Computed values

Formula  Symmetry  Theory  Remark  Result
Li2GeTeO6  No. 146  PBE  -  volume of the unit cell (hexagonal axes) 327.9 Å³; number of formula units Z 3
Mn6GaSn2Si3  No. 65  MACE-MPA-0 (machine-learned potential)  -  volume of the conventional unit cell (24 atoms) 334.1 Å³; volume per atom 13.92 Å³
BiAuTeSe  No. 8  r²SCAN+rVV10  -  unit-cell volume (Z = 2) 210.6 Å³
Y4AlSe2  No. 63  r²SCAN+rVV10  -  conventional cell volume (Z = 4) 734.2 Å³
Pt  No. 225  PBE  -  unit cell volume (4 atoms) 62.45 Å³; volume per atom 15.61 Å³
MoGaAl  Fdd2  HSE06  -  unit cell volume 361.0 Å³; number of atoms in the cell 24
LaYV2O6  No. 164  SevenNet-l3i5 (machine-learned potential)  -  unit cell volume 140.2 Å³; number of atoms in the cell 10
TaHfVN3  No. 174  SevenNet-0 (machine-learned potential)  -  unit cell volume 68.10 Å³; number of atoms in the cell 6
Na2CoF4  No. 14  PBE+U  -  cell volume 433.4 Å³; number of atoms in the cell 28
Cu3Au-type Mg3In  -  PET-OMat-S (machine-learned potential)  -  unit-cell volume 90.30 Å³; number of formula units Z 1; volume per atom 22.57 Å³
L10 PdFe  P4/mmm  PET-OMat-S (machine-learned potential)  -  cell volume (2 atoms) 27.57 Å³
RbCuAuBr6  P1  r²SCAN+U+rVV10  -  cell volume (Z = 1) 283.0 Å³
NaMo2O4  No. 2  r²SCAN  -  unit cell volume (14 atoms) 173.5 Å³
RhIr2  C2/m  HSE06  -  unit cell volume (Z = 4) 165.6 Å³; volume per atom 13.80 Å³
MnFeCo4Si2  No. 123  PBE  -  unit cell volume 89.44 Å³; number of atoms in the cell 8
AlB2P2As  No. 156  r²SCAN  -  unit cell volume 90.34 Å³; number of atoms in the cell 6; volume per atom 15.06 Å³
RbKMg2Sb2  P4mm  WC  -  unit cell volume (6 atoms) 196.0 Å³
Ag7Si  Fm-3m  HSE06  -  volume of the conventional unit cell (32 atoms) 552.1 Å³
chalcopyrite AgGaSe2  -  r²SCAN  -  volume of the unit cell 399.1 Å³; number of formula units Z 4; volume per atom 24.94 Å³
Na2Be2O3  No. 14  r²SCAN+D3(BJ)  -  unit cell volume 122.8 Å³; number of formula units Z 2; volume per atom 8.769 Å³
MnFe3Co3Pt  No. 99  HSE06  not the ground state; doubtful  volume of the conventional unit cell 105.4 Å³; number of formula units Z 1
Zn2SeTe  No. 160  LDA  -  volume of the conventional unit cell (hexagonal axes) 294.7 Å³; number of formula units Z 3; volume per atom 24.56 Å³
GaRhF6  No. 148  r²SCAN  -  volume of the conventional unit cell (hexagonal axes, 24 atoms) 278.2 Å³
RbCrAsO4  No. 2  PBE+U  -  cell volume V (Z = 2) 246.3 Å³
Ag2CuAsSe4  No. 82  HSE06  -  cell volume V 394.3 Å³; number of formula units Z 2
Ga2SbBi  No. 115  PBEsol  -  volume of the conventional unit cell (Z = 1) 120.3 Å³
Y2ZrC2N  No. 12  BEEF-vdW  -  cell volume 353.3 Å³; number of atoms in the cell 24
ThGe  Cmcm  r²SCAN  -  unit cell volume 208.6 Å³; number of atoms in the cell 8; volume per atom 26.07 Å³
Cs3LiPb4  No. 63  r²SCAN  -  unit-cell volume 1380 Å³; number of atoms in the cell 32
MgHfO3  No. 161  PBE  -  cell volume (hexagonal axes) 347.3 Å³; number of atoms in the cell 30
Ni6HfGe4  No. 187  vdW-DF-cx  -  cell volume (Z = 1) 142.0 Å³
CrP  P63/mmc  r²SCAN  -  volume of the unit cell (4 atoms) 48.62 Å³